We ran DFT (r2SCAN) on tetragonal tin aluminum selenide (SnAlSe) (P4/nmm, No. 129) (remark: doubtful: it relaxed to a cell whose proportions differ from the given one's by over 8%) and found that its cell volume V is 146.9 Å³ and its number of formula units Z is 2.